Compound; Space group; System; Theory; Remark; Result; measured
Ca2Ge3O8; C2/m; -; HSE06+BSE; -; 589 nm refractive index with excitonic contributions included 1.926; -
ordered La2Se0.5S1.5Po; Cm; -; r2SCAN; -; "hole effective mass (harmonic mean over directions) 0.514 m_e; G_VRH 22.00 GPa; VRH Young's modulus 57.96 GPa; highest Gamma-point phonon wavenumber of the calculated cell 259.0 1/cm; mixing enthalpy with respect to P-3m1 La2S2Po and P-3m1 La2Se2Po 5.834 meV per atom; Poisson's ratio (Voigt–Reuss–Hill average) 0.317"; -
Mn2RhGe; F-43m; -; r2SCAN; -; "logarithmic volume derivative of the magnetic moment 0.65; bulk modulus (K) 139 GPa"; -
Ba3Al2Si3; Cmcm; -; r2SCAN; -; "interband ε2 at 3 eV 19; interband ε2 at 5 eV 6.0"; -
Cd2Ag3; Immm; -; LDA; -; atomic volume 17.2 A^3/atom; -
PaReAl2; P21/m; -; r2SCAN; -; "absolute value of the nuclear quadrupole coupling constant of aluminum 4.86 MHz; frequency of the uppermost Al NQR line 1.35 MHz"; -
Y4Ru2Cu; R-3m; -; r2SCAN; -; "small-sphere absorption in water over the 400–700 nm range 19 μm²/μm³; small-sphere absorption in water over the 700–1350 nm range 5.1 μm²/μm³"; -
As in place of Si at the interface of TiSi(010) on Si(110); -; 1.59×10¹⁴ per cm²; HSE06; "the contact is strongly strained; an idealized interface; the same calculation in r2SCAN failed its lab check"; "energy change on moving the impurity from bulk silicon to the interface -1.21 eV; energy to transfer the dopant from the TiSi interior to the interface -0.88 eV; E(impurity in TiSi) − E(impurity in Si) -0.33 eV"; -
ZrPd6Au; P4/mmm; -; r2SCAN; -; "interband ε2 at 0.5 eV 50; interband ε2 at 0.75 eV 37; interband ε2 at 1 eV 45; interband ε2 at 1.25 eV 25; interband ε2 at 1.5 eV 18; interband ε2 at 2 eV 27"; -
Sc5Zn2Bi; I4/mcm; -; r2SCAN; -; "second-order elastic constant C11 134 GPa; second-order elastic constant C12 32.4 GPa; second-order elastic constant C13 55.7 GPa; second-order elastic constant C33 99.0 GPa; second-order elastic constant C44 58.4 GPa; second-order elastic constant C66 37.7 GPa"; -
A15 Nb3Pt; Pm-3n; -; r2SCAN; -; "shear modulus of elasticity 87.9 GPa; Young's modulus 232 GPa; transverse contraction ratio 0.32; ρ 11.4 g cm⁻³; bulk modulus (K) 216 GPa; elastic anisotropy (universal index) 0.67"; density 11.5 g/cm³
α-quartz SiO2; -; under uniaxial strain of +1.5% in the [0001] direction; HSE06+BSE; -; "Eb^exc of the direct-exciton ground state 1.159 eV; 589 nm refractive index with excitonic contributions included 1.597"; "unstrained SiO2 (quartz, P3121): refractive index 1.544 (at 589 nm, birefringent); unstrained SiO2 (α-quartz, P3121): exciton binding energy 0.6 eV (single crystal, approximate, absorption edge minus first exciton peak)"
Rh(111)/B-type pentoxide-type Ta2O5(110); -; -; r2SCAN+rVV10; -; equilibrium interfacial distance d0 2.09 Å; -
Sr3Ag2Sn3; Cmcm; -; r2SCAN; metallic, and in good metals electrons carry most of the heat; "B/G ratio 1.63; longitudinal speed of sound 3.64 km/s; shear wave velocity 2.11 km/s; average elastic wave velocity vm 2.34 km/s; Debye temperature TD 226 K; minimum lattice contribution to the thermal conductivity 0.46 W/mK"; -
CuAlP2Se6; R3; -; r2SCAN+rVV10; -; "Vzz at the Cu nucleus 4.35 ×10²¹ V/m²; Cu quadrupolar asymmetry parameter ηQ 0.00; absolute value of the nuclear quadrupole coupling constant of copper 23.1 MHz; frequency of the uppermost Cu NQR line 11.6 MHz; Vzz at the Al nucleus -0.18 ×10²¹ V/m²; Al quadrupolar asymmetry parameter ηQ 0.00"; -
Dy2O2(CN2); P-3m1; -; r2SCAN; -; "maximum phonon frequency 2230 1/cm; maximum longitudinal phonon frequency at the Gamma point 2230 1/cm; phonon band center 453 1/cm; ΘD from the first moment of the phonon DOS 869 K; largest phonon DOS gap 718 1/cm; zero-point energy 84.3 meV per atom"; -